Calculated properties

Formula, Space group, Theory, Optical permittivity ε_opt, Vibrational part of the static dielectric constant, Refractive index n, Birefringence, sub-gap reflectivity R, Electronic part of the polarisability (αel) [Å³ per formula unit]
strontium bismuth copper sulfide (SrBiCuS₃), #63, r2SCAN, 8.01, 35.9, 2.83, 0.480, 0.228, 22.8